DFT results

r²SCAN predicts that Zn$_{5}$Co$_{3}$ (No. 69) has an E above hull of 69 meV atom⁻¹, a cohesive energy per atom of 2.69 eV/atom, a total density of states (TDOS) at E$_{F}$ of 0.43 per eV per atom, an unrenormalized Sommerfeld coefficient γ$_{0}$ of 8.08 mJ/(mol K²) and a volumetric mass density of 8.48 g/cm³.

r²SCAN gives AuCo$_{2}$Ti$_{2}$ (No. 127) an E above hull of 83 meV atom⁻¹, a cohesive energy per atom of 4.76 eV/atom, a total density of states (TDOS) at E$_{F}$ of 0.60 per eV per atom, an unrenormalized Sommerfeld coefficient γ$_{0}$ of 7.05 mJ/(mol K²), a volumetric mass density of 9.92 g/cm³ and a spin-orbit-corrected formation energy per atom of -0.324 eV/atom.